Calculated properties

Calculations on RbSnPS4 (P2_1/m) with r2SCAN+rVV10 yield an electron effective mass m* of 0.67 mₑ.